First-principles data

At the r2SCAN meta-GGA level, the (100) surface of Sr2MgPt4Sn3 (P-4m2) (ending in SrMgPt2Sn over SrPt2Sn2 and, on the other side, ending in SrPt2Sn2 over SrMgPt2Sn) shows a surface energy γ̄ (mean of top and bottom surfaces) of 0.88 J/m2 and an isotropic part of the mean tensile surface stress of 1.0 N/m.
According to HSE06 hybrid DFT, Ba2 Hf1 O6 Zr1 (Fm-3m) (-3% biaxial strain in the (001) plane, other dimensions held) has a lowest zone-center optical phonon frequency (negative if imaginary) of -105.2 cm⁻¹.